Computed values

compound & symmetry & case & theory & calculated minimum vertical band gap [eV] & measured \\
\hline
zinc-blende AlAs & - & ε_biax = +1% in the (111) plane & DD-r²SCANH & 2.911 & unstrained AlAs (F-43m): smallest direct gap 3.13 eV \\
AlBAs2 & P-4m2 & ε_biax = -3% in the (100) plane & r2SCAN & 0.291 & - \\